formula, symmetry, theory, estimated lowest 4f→5d absorption energy of Ce³⁺ [eV]
Ba2Sr2Ca2H7Cl4F, Pccm, "r2SCAN+U ΔSCF, scaled to measurement", 1.88
Gd₂ThSiO₄N₂, Cmc2₁, "r2SCAN+U ΔSCF, scaled to measurement", 2.43